Calculated properties

With HSE06+D3, we obtain for Cu2NiWS5 [P2_1/m] a net spin moment of 0.00 Bohr magnetons per atom. With r2SCAN+SOC, we obtain for a Hf_{Ca} center in Ca2Pt7GaSi3 [I-4m2] (1/4 substitution) an average DOS within approximately ±0.4 eV of the Fermi level of 0.298 states/eV per atom. With r²SCAN, we obtain for monoclinic cobalt diantimonide [P2_1/c] a real part of the dielectric constant at a wavelength of 633 nm of 24 and an imaginary dielectric function ε_2(633 nm) of 26. With r²SCAN, we obtain for Ti6VS12 [C2/m] a mean Ti Bader volume of 8.9 Å^3, a mean V Bader volume of 10.4 Å^3 and a mean S Bader volume of 24.3 Å^3.